compound & symmetry & case & functional & (PF/τ)_max (300 K) [×10¹⁰ W/(m K² s)] & (PF/τ)_max (600 K) [×10¹⁰ W/(m K² s)] & (PF/τ)_max (900 K) [×10¹⁰ W/(m K² s)] \\
\hline
RbBe$_{2}$(BO$_{3}$)F$_{2}$ (RBBF) & R32 & holes & HSE06 + spin-orbit coupling & 15 & 23 & 27 \\